Computed values

Task: estimate the r2SCAN meta-GGA result for Sr2Fe2OS2F2 (I4/mmm, No. 139).
Answer: square root of the per-axis mean-square displacement (MSD) of Sr at 298 K 0.090 angstrom, square root of the per-axis mean-square displacement (MSD) of Fe at 298 K 0.100 angstrom, square root of the per-axis mean-square displacement (MSD) of O at 298 K 0.111 angstrom, square root of the per-axis mean-square displacement (MSD) of S at 298 K 0.091 angstrom and square root of the per-axis mean-square displacement (MSD) of F at 298 K 0.098 angstrom